Simulation summary

Task: estimate the HSE result for Cu migration by the interstitial mechanism in In2O3 (Ia-3) (bixbyite, charge +2, unpaired electrons: 1).
Answer: migration barrier (in all three dimensions) 0.30 eV

Task: estimate the RPA+ on r2SCAN's orbitals result for Ag migration by the interstitial mechanism in HfZrO4 (ordered ferroelectric, charge +2, unpaired electrons: 1) (remark: this method missed its lab check).
Answer: migration barrier (along [1 0 0]) 1.63 eV

Task: estimate the CCSD(T) embedded in RPA+ result for F migration by the vacancy mechanism in ZrO2 (tetragonal, on O's site, paired with a vacancy of O, charge +1) (remark: At the highest saddle the closed shell isn't the lowest electronic state; The program warned of excitonic_instability and gap_may_close; A doubles amplitude reaches 0.19, so one determinant may be a poor start; this method missed its lab check).
Answer: migration barrier (within the (0 0 1) plane) 1.85 eV

Q: What does RPA+ on HSE06's orbitals give for W_{i} migration in GaSb (neutral) (remark: At the highest saddle the closed shell isn't the lowest electronic state; If the spin changes on the way, to 2 unpaired electrons, the barrier in r2SCAN in the smaller cell could be as low as 1.24 eV; In r2SCAN, in the smaller cell, this record's own spin lies at only 1.50 eV at the highest saddle of the path with 2 unpaired electrons; If the spin changes on the way, to 4 unpaired electrons, the barrier in HSE06 could be as low as 1.10 eV)?
A: The migration barrier (in all three dimensions) is 1.72 eV.

Q: What does HSE give for P_{i} migration in zircon-type HfSiO4 (-1 charge state) (remark: this method missed its lab check)?
A: The migration barrier (along [0 0 1]) is 1.01 eV.

Q: What does HSE06 on a learned potential's paths give for Ag migration by the vacancy mechanism in AgZnGaSe3 (Cm) (charge: 1, path: the easiest)?
A: The migration barrier is 0.65 eV.

Task: estimate the HSE result for Ag_{i} migration in Ge (+1 charge state).
Answer: migration barrier (in all three dimensions) 0.32 eV

Q: What does CCSD(T) embedded in RPA+ give for Ca_{i} migration in tetragonal SrTiO3 (+2 charge state) (remark: this method missed its lab check)?
A: The migration barrier (in all three dimensions) is 1.53 eV.

Task: estimate the HSE06 on a learned potential's paths result for Ba vacancy hopping in Ba5Si8O21 (C2/c, No. 15) (ion charge: 2, path: the easiest).
Answer: migration barrier 1.38 eV

Task: estimate the r²SCAN result for Co_{i} migration in rutile SnO2 (P42/mnm, No. 136) (+2 charge state, unpaired electrons: 3).
Answer: migration barrier (along [0 0 1]) 0.22 eV and upper bound on the migration barrier (in all three dimensions) 1.68 eV

Task: estimate the r²SCAN result for Zn_{i} migration in α-quartz SiO2 (P3221, No. 154) (neutral).
Answer: migration barrier (along [0 0 1]) 0.10 eV and upper bound on the migration barrier (in all three dimensions) 0.79 eV

Task: estimate the r2SCAN on a learned potential's paths result for P migration by the interstitial mechanism in ZrRhP (Pnma) (path: the easiest).
Answer: migration barrier 1.64 eV

Task: estimate the HSE result for In_{i} migration in ZnSe (+3 charge state).
Answer: migration barrier (in all three dimensions) 1.75 eV

Q: What does CCSD(T) embedded in RPA+ give for Rb vacancy hopping in rock-salt RbF (-1 charge state)?
A: The migration barrier (one hop, over the shortest distance, 3.99 Å) is 0.74 eV.

Task: estimate the r²SCAN result for Pt_{i} migration in zinc-blende BN (neutral) (remark: this method missed its lab check).
Answer: migration barrier (in all three dimensions) 4.33 eV

Q: What does HSE give for Ga_{i} migration in rutile TiO2 (P42/mnm, No. 136) (+3 charge state)?
A: The migration barrier (along [0 0 1]) is 0.18 eV.

Q: What does r²SCAN give for vacancy-assisted diffusion of substitutional Mg on Ca sites in fluorite-type CaF2 (Fm-3m, No. 225) (-2 charge state)?
A: The migration barrier (in all three dimensions) is 1.70 eV and the top of the highest hop in which the guest moves is 1.33 eV.

Q: What does HSE give for Ta_{i} migration in hexagonal La2O3 (P-3m1, No. 164) (+5 charge state)?
A: The migration barrier (within the (0 0 1) plane) is 1.81 eV.

Q: What does r2SCAN on a learned potential's paths give for Sc vacancy hopping in Sc5Ge3 (P63/mcm, No. 193) (path: the easiest)?
A: The migration barrier is 1.33 eV.

Q: What does r2SCAN on a learned potential's paths give for Tm migration by the vacancy mechanism in TmPdAs (Pnma) (path: the easiest)?
A: The migration barrier is 1.83 eV.

Q: What does RPA+ on HSE06's orbitals give for Mg_{i} migration in InP (+2 charge state)?
A: The migration barrier (in all three dimensions) is 1.00 eV.

Q: What does RPA+ on HSE06's orbitals give for N migration by the vacancy mechanism in Al2O3 (corundum, on O's site, paired with a vacancy of O, charge +1) (remark: this method missed its lab check)?
A: The migration barrier (in all three dimensions) is 2.76 eV.

Q: What does r²SCAN give for Sn_{i} migration in MgO (+4 charge state)?
A: The migration barrier (in all three dimensions) is 3.37 eV.

Q: What does r²SCAN give for Al migration by the vacancy mechanism in GeO2 (rutile, on Ge's site, paired with a vacancy of Ge, charge -5) (remark: The guest and the vacancy have formal charges of one sign, so they may repel, and be kept together only by the definition; this method missed its lab check)?
A: The migration barrier (along [1 -1 0]) is 2.67 eV.